DFT results

Within r2SCAN, Ni8CuAg (P4/m) is found to have a net magnetic moment of 0.54 μB per atom. monoclinic LaNi3P2 (C2/m, monoclinic) was studied in r2SCAN, where its net magnetic moment equals 0.04 μB per atom. tetragonal Hg2SiSe4 (P-42m, tetragonal) was studied in r2SCAN, where its net magnetic moment equals 0.00 μB per atom. triclinic InFeCl6 (P-1, triclinic) was studied in PBEsol, where its net magnetic moment equals 0.00 μB per atom.